DFT results

When ReO3-type AlF$_3$ is calculated with PBE, the unit-cell volume is 48.56 Å³, the number of formula units Z is 1 and the volume per atom is 12.14 Å³.
We ran r2SCAN+rVV10 on NaTaO$_3$ (space group #63) and found that its unit-cell volume is 466.4 Å³ and its number of formula units Z is 8.
We ran PBEsol on RuNi4 (space group I4/m) and found that its volume of the conventional unit cell (Z = 2) is 109.5 Å³.
We ran r²SCAN on K$_2$SeS$_4$ (space group #15) and found that its volume of the unit cell is 844.5 Å³ and its number of atoms in the cell is 28.
When Ba$_3$La (space group #65) is calculated with HSE06, the volume of the unit cell (Z = 2) is 454.7 Å³.
When Na$_2$InGaS$_4$ (space group #121) is calculated with PBEsol, the unit-cell volume is 395.1 Å³ and the number of formula units Z is 2.
We ran PBEsol on Mg$_2$ZrCu (space group #63) and found that its cell volume V (16 atoms) is 300.1 Å³ and its volume per atom is 18.75 Å³.
We ran r²SCAN on BaZrNbSe$_5$ (space group #12) and found that its volume of the unit cell (32 atoms) is 871.4 Å³.